First-principles data

CsPdO6Cl in P312 by PBEsol -> unit-cell volume 136.9 Å³, number of formula units Z 1, volume per atom 15.22 Å³
ZnS2 in Pa-3 by vdW-DF3-opt2 -> unit cell volume (Z = 4) 210.0 Å³
germanium arsenide (GeAs) in P6₃/m by r²SCAN -> volume of the conventional unit cell 2830 Å³, number of formula units Z 36
yttrium oxyorthogermanate (Y₂GeO₅) in Cmc2₁ by r²SCAN -> conventional cell volume 428.1 Å³, number of formula units Z 4